Calculated properties

Within r²SCAN, Tm2Au (space group Pnma) (remark: 4f levels left out) is found to have a hull distance of 0.0 meV per atom, a N(E_F) of 0.71 per eV per atom, an unrenormalized Sommerfeld coefficient γ_0 of 5.04 mJ/(mol K²), a crystallographic density D_x of 11.98 g/cm³ and an energy of formation including the spin-orbit interaction of -0.775 eV/atom.

Within r²SCAN, Ba2GaSi (space group P21/m) is found to have a hull distance of 24 meV per atom, a cohesive energy per atom of 3.39 eV/atom, a N(E_F) of 0.51 per eV per atom, an unrenormalized Sommerfeld coefficient γ_0 of 4.76 mJ/(mol K²) and a crystallographic density D_x of 4.58 g/cm³.

BaAu2 (space group P6/mmm) was studied in r²SCAN, where its hull distance equals 0.0 meV per atom, its cohesive energy per atom equals 3.78 eV/atom, its N(E_F) equals 0.29 per eV per atom, its unrenormalized Sommerfeld coefficient γ_0 equals 2.04 mJ/(mol K²), its crystallographic density D_x equals 10.36 g/cm³ and its energy of formation including the spin-orbit interaction equals -0.798 eV/atom.

Within r²SCAN, CoPt5As (space group P4/mmm) is found to have a hull distance of 15 meV per atom, a cohesive energy per atom of 5.34 eV/atom, a N(E_F) of 0.42 per eV per atom, an unrenormalized Sommerfeld coefficient γ_0 of 7.00 mJ/(mol K²), a crystallographic density D_x of 16.91 g/cm³ and an energy of formation including the spin-orbit interaction of -0.162 eV/atom.

Within r²SCAN, Sr2MgAu3Al4 (space group P-4m2) is found to have a hull distance of 47 meV per atom, a cohesive energy per atom of 3.56 eV/atom, a N(E_F) of 0.45 per eV per atom, an unrenormalized Sommerfeld coefficient γ_0 of 10.5 mJ/(mol K²), a crystallographic density D_x of 6.85 g/cm³ and an energy of formation including the spin-orbit interaction of -0.596 eV/atom.

Within r²SCAN, RhPd3Pt4 (space group I4/mmm) is found to have a hull distance of 15 meV per atom, a cohesive energy per atom of 5.08 eV/atom, a N(E_F) of 1.49 per eV per atom, an unrenormalized Sommerfeld coefficient γ_0 of 28.08 mJ/(mol K²), a crystallographic density D_x of 16.67 g/cm³ and an energy of formation including the spin-orbit interaction of -0.029 eV/atom.

Within r²SCAN, La2Pt4Sn3Sb (space group P-4m2) is found to have a hull distance of 57 meV per atom, a cohesive energy per atom of 5.25 eV/atom, a N(E_F) of 0.52 per eV per atom, an unrenormalized Sommerfeld coefficient γ_0 of 12.2 mJ/(mol K²), a crystallographic density D_x of 11.14 g/cm³ and an energy of formation including the spin-orbit interaction of -0.935 eV/atom.

Y3Au2Zn (space group P4/mmm) was studied in r²SCAN, where its hull distance equals 23 meV per atom, its cohesive energy per atom equals 4.19 eV/atom, its N(E_F) equals 0.57 per eV per atom, its unrenormalized Sommerfeld coefficient γ_0 equals 8.04 mJ/(mol K²), its crystallographic density D_x equals 8.78 g/cm³ and its energy of formation including the spin-orbit interaction equals -0.764 eV/atom.

Mn2Ni9Te (space group P4/mmm) was studied in r²SCAN, where its hull distance equals 61 meV per atom, its cohesive energy per atom equals 4.33 eV/atom, its N(E_F) equals 0.46 per eV per atom, its unrenormalized Sommerfeld coefficient γ_0 equals 13.0 mJ/(mol K²), its crystallographic density D_x equals 9.00 g/cm³ and its energy of formation including the spin-orbit interaction equals -0.105 eV/atom.

Within r²SCAN, Nb4W5Mo (space group P4/mmm) is found to have a hull distance of 31 meV per atom, a cohesive energy per atom of 7.16 eV/atom, a N(E_F) of 0.44 per eV per atom, an unrenormalized Sommerfeld coefficient γ_0 of 10.4 mJ/(mol K²), a crystallographic density D_x of 13.87 g/cm³ and an energy of formation including the spin-orbit interaction of -0.033 eV/atom.

PdPt3In4 (space group R3) was studied in r²SCAN, where its hull distance equals 67 meV per atom, its cohesive energy per atom equals 4.39 eV/atom, its N(E_F) equals 0.28 per eV per atom, its unrenormalized Sommerfeld coefficient γ_0 equals 5.20 mJ/(mol K²), its crystallographic density D_x equals 13.32 g/cm³ and its energy of formation including the spin-orbit interaction equals -0.517 eV/atom.

Ni3IrSe8 (space group P-3m1) was studied in r²SCAN+rVV10, where its hull distance equals 16 meV per atom, its cohesive energy per atom equals 4.01 eV/atom, its N(E_F) equals 0.33 per eV per atom, its unrenormalized Sommerfeld coefficient γ_0 equals 9.2 mJ/(mol K²), its crystallographic density D_x equals 7.44 g/cm³ and its energy of formation including the spin-orbit interaction equals -0.347 eV/atom.

Within r²SCAN, SrAg4Ge2 (space group Cmmm) is found to have a hull distance of 35 meV per atom, a cohesive energy per atom of 3.23 eV/atom, a N(E_F) of 0.33 per eV per atom, an unrenormalized Sommerfeld coefficient γ_0 of 5.46 mJ/(mol K²) and a crystallographic density D_x of 7.74 g/cm³.

Ag3TeS4 (space group Pmn21) was studied in r²SCAN+rVV10, where its hull distance equals 132 meV per atom, its cohesive energy per atom equals 3.00 eV/atom, its N(E_F) equals 0.36 per eV per atom, its unrenormalized Sommerfeld coefficient γ_0 equals 6.72 mJ/(mol K²), its crystallographic density D_x equals 5.14 g/cm³ and its energy of formation including the spin-orbit interaction equals 0.049 eV/atom.

La2Mg3Ni2In (space group Cm) was studied in r²SCAN, where its hull distance equals 10 meV per atom, its cohesive energy per atom equals 3.42 eV/atom, its N(E_F) equals 0.43 per eV per atom, its unrenormalized Sommerfeld coefficient γ_0 equals 8.00 mJ/(mol K²) and its crystallographic density D_x equals 5.46 g/cm³.

Within r²SCAN, LiSr2Ge3 (space group Pnnm) is found to have a hull distance of 0.0 meV per atom, a cohesive energy per atom of 3.45 eV/atom, a N(E_F) of 0.18 per eV per atom, an unrenormalized Sommerfeld coefficient γ_0 of 2.58 mJ/(mol K²) and a crystallographic density D_x of 4.38 g/cm³.

Ba3Pd4Ag2 (space group C2/m) was studied in r²SCAN, where its hull distance equals 52 meV per atom, its cohesive energy per atom equals 3.62 eV/atom, its N(E_F) equals 0.44 per eV per atom, its unrenormalized Sommerfeld coefficient γ_0 equals 9.36 mJ/(mol K²) and its crystallographic density D_x equals 7.51 g/cm³.

CaPd4Sn2 (space group I4/mcm) was studied in r²SCAN, where its hull distance equals 0.0 meV per atom, its cohesive energy per atom equals 4.25 eV/atom, its N(E_F) equals 0.35 per eV per atom, its unrenormalized Sommerfeld coefficient γ_0 equals 5.88 mJ/(mol K²), its crystallographic density D_x equals 8.52 g/cm³ and its energy of formation including the spin-orbit interaction equals -0.668 eV/atom.

Ce2Co4GeP3 (space group P-4m2) was studied in r²SCAN, where its hull distance equals 16 meV per atom, its cohesive energy per atom equals 4.98 eV/atom, its N(E_F) equals 0.52 per eV per atom, its unrenormalized Sommerfeld coefficient γ_0 equals 12.2 mJ/(mol K²) and its crystallographic density D_x equals 7.78 g/cm³.

CoMnSe2 (space group P-4m2) was studied in r²SCAN+rVV10, where its hull distance equals 111 meV per atom, its cohesive energy per atom equals 3.97 eV/atom, its N(E_F) equals 0.21 per eV per atom, its unrenormalized Sommerfeld coefficient γ_0 equals 1.96 mJ/(mol K²) and its crystallographic density D_x equals 5.15 g/cm³.

Ti3PdAl2C (space group Fd-3m) was studied in r²SCAN, where its hull distance equals 0.0 meV per atom, its cohesive energy per atom equals 5.52 eV/atom, its N(E_F) equals 0.91 per eV per atom, its unrenormalized Sommerfeld coefficient γ_0 equals 14.98 mJ/(mol K²) and its crystallographic density D_x equals 5.35 g/cm³.

MgSi (space group P21/m) was studied in r²SCAN, where its hull distance equals 120 meV per atom, its cohesive energy per atom equals 3.22 eV/atom, its N(E_F) equals 0.21 per eV per atom, its unrenormalized Sommerfeld coefficient γ_0 equals 0.98 mJ/(mol K²) and its crystallographic density D_x equals 2.30 g/cm³.

Within r²SCAN, Cu5AuGe2 (space group I4/mmm) is found to have a hull distance of 109 meV per atom, a cohesive energy per atom of 3.74 eV/atom, a N(E_F) of 0.31 per eV per atom, an unrenormalized Sommerfeld coefficient γ_0 of 5.76 mJ/(mol K²), a crystallographic density D_x of 10.22 g/cm³ and an energy of formation including the spin-orbit interaction of 0.083 eV/atom.

Within r²SCAN, V5Zn2Ga2 (space group C2/m) is found to have a hull distance of 91 meV per atom, a cohesive energy per atom of 3.69 eV/atom, a N(E_F) of 0.62 per eV per atom, an unrenormalized Sommerfeld coefficient γ_0 of 13.05 mJ/(mol K²) and a crystallographic density D_x of 6.86 g/cm³.

Within r²SCAN, VWMoRu (space group F-43m) is found to have a hull distance of 90 meV per atom, a cohesive energy per atom of 6.23 eV/atom, a N(E_F) of 0.81 per eV per atom, an unrenormalized Sommerfeld coefficient γ_0 of 7.60 mJ/(mol K²), a crystallographic density D_x of 12.26 g/cm³ and an energy of formation including the spin-orbit interaction of -0.078 eV/atom.

Within r²SCAN+rVV10, Ba2Ni2Si (space group R-3m) is found to have a hull distance of 21 meV per atom, a cohesive energy per atom of 4.17 eV/atom, a N(E_F) of 0.57 per eV per atom, an unrenormalized Sommerfeld coefficient γ_0 of 6.70 mJ/(mol K²) and a crystallographic density D_x of 5.32 g/cm³.

Within r²SCAN, ScCuGe (space group Pnma) is found to have a hull distance of 14 meV per atom, a cohesive energy per atom of 4.63 eV/atom, a N(E_F) of 0.20 per eV per atom, an unrenormalized Sommerfeld coefficient γ_0 of 1.41 mJ/(mol K²) and a crystallographic density D_x of 6.18 g/cm³.

Within r²SCAN, Co3Pd (space group P63/mmc) is found to have a hull distance of 24 meV per atom, a cohesive energy per atom of 4.56 eV/atom, a N(E_F) of 0.44 per eV per atom, an unrenormalized Sommerfeld coefficient γ_0 of 4.20 mJ/(mol K²) and a crystallographic density D_x of 9.89 g/cm³.

ScZr2In (space group Cmcm) was studied in r²SCAN, where its hull distance equals 60 meV per atom, its cohesive energy per atom equals 4.72 eV/atom, its N(E_F) equals 0.76 per eV per atom, its unrenormalized Sommerfeld coefficient γ_0 equals 7.12 mJ/(mol K²) and its crystallographic density D_x equals 6.29 g/cm³.

Ta3BC2 (space group I4/mmm) was studied in r²SCAN, where its hull distance equals 54 meV per atom, its cohesive energy per atom equals 8.25 eV/atom, its N(E_F) equals 0.30 per eV per atom, its unrenormalized Sommerfeld coefficient γ_0 equals 4.26 mJ/(mol K²), its crystallographic density D_x equals 14.02 g/cm³ and its energy of formation including the spin-orbit interaction equals -0.694 eV/atom.

Within r²SCAN, Ac4AuO7 (space group C2/m) is found to have a hull distance of 36 meV per atom, a cohesive energy per atom of 6.18 eV/atom, a N(E_F) of 0.04 per eV per atom, an unrenormalized Sommerfeld coefficient γ_0 of 1.0 mJ/(mol K²), a crystallographic density D_x of 9.67 g/cm³ and an energy of formation including the spin-orbit interaction of -3.059 eV/atom.

Within r²SCAN, Pd4Ga (space group Fdd2) is found to have a hull distance of 69 meV per atom, a cohesive energy per atom of 4.19 eV/atom, a N(E_F) of 0.46 per eV per atom, an unrenormalized Sommerfeld coefficient γ_0 of 5.40 mJ/(mol K²) and a crystallographic density D_x of 11.03 g/cm³.